Simulation summary

tetragonal As2CaSi (space group I-42d) was studied in TM, where its cell volume V (16 atoms) equals 371.1 Å³. orthorhombic Bi2LaO4Se2Y (space group Amm2) was studied in r²SCAN, where its unit cell volume equals 376.7 Å³, its number of atoms in the cell equals 20 and its volume per atom equals 18.83 Å³. Within GGA-PBEsol, monoclinic AgAuGe4P4 (space group P2/c) is found to have a volume of the conventional unit cell (20 atoms) of 377.5 Å³ and a volume per atom of 18.88 Å³. Within GGA-PBEsol, LiRuGa2 (space group Fm-3m) is found to have a cell volume V of 213.9 Å³, a number of atoms in the cell of 16 and a volume per atom of 13.37 Å³. orthorhombic Bi2CaCs2Sr (space group Pmc2_1) was studied in r²SCAN+rVV10, where its unit cell volume equals 516.0 Å³ and its number of atoms in the cell equals 12. CaAg2S2 (space group P-3m1) was studied in GGA-PBEsol, where its cell volume (5 atoms) equals 99.07 Å³. Hf2Ti2O (space group P-3m1) was studied in LDA, where its conventional cell volume (5 atoms) equals 77.81 Å³ and its volume per atom equals 15.56 Å³. Within MACE-MPA-0 (machine-learned potential), B3AlNP3 (space group Amm2) is found to have a unit cell volume of 190.9 Å³ and a number of atoms in the cell of 16.